Calculated properties

| formula | symmetry | method | result |
|---|---|---|---|
| ordered BCl<sub>1.5</sub>I<sub>1.5</sub> | P-6 | HSE06+D3 | conventional cell volume (8 atoms) 314.5 Å³ |
| Zr6RuTeSe | P-6 | HSE06 | cell volume V (Z = 1) 184.7 Å³ |
| BaCaGa | P4/nmm | MACE-MPA-0 (machine-learned potential) | unit-cell volume 221.6 Å³; number of formula units Z 2 |
| TiAu<sub>8</sub> | I4/mmm | PBEsol | cell volume V 303.2 Å³; number of atoms in the cell 18 |
| Ti<sub>2</sub>Ta<sub>2</sub>NbNi<sub>5</sub> | P4/mmm | PBEsol | cell volume V 134.5 Å³; number of atoms in the cell 10 |
| MoFe3 | P63/mmc | EAM (force field) | unit cell volume 100.5 Å³; number of formula units Z 2 |
| Mn2TeSe3 | Pm | r2SCAN+rVV10 | cell volume V (6 atoms) 133.1 Å³; volume per atom 22.19 Å³ |
| Cs<sub>2</sub>K<sub>3</sub>NaI<sub>6</sub> | Cm | MACE-MPA-0 (machine-learned potential) | unit-cell volume (24 atoms) 1154 Å³ |
| orthorhombic Ba3PbNd8Pd4O20 | Pnc2 | HSE06 | conventional cell volume (Z = 2) 1077 Å³ |
| CaFeMoSb2(PO4)6 | P1 | r2SCAN+U | cell volume (Z = 1) 460.2 Å³ |
| Na<sub>2</sub>OsTaO<sub>6</sub> | P2<sub>1</sub>/c | r2SCAN | cell volume (Z = 2) 227.6 Å³ |
| cubic BaF2 | Fm-3m | PBE+D3 | unit-cell volume (12 atoms) 242.6 Å³ |
| minium (Pb<sub>3</sub>O<sub>4</sub>) | - | LAK | unit cell volume (28 atoms) 549.1 Å³ |
| Ag<sub>3</sub>Au<sub>5</sub>Al<sub>6</sub> | Amm2 | EAM (force field) | cell volume V (28 atoms) 486.9 Å³; volume per atom 17.39 Å³ |
| Pb2HgZnTe4 | Pmm2 | r2SCAN | cell volume 312.5 Å³; number of atoms in the cell 8; volume per atom 39.06 Å³ |
| BaLa<sub>2</sub>ZnO<sub>5</sub> | I4/mcm | r2SCAN | unit cell volume 552.6 Å³; number of atoms in the cell 36 |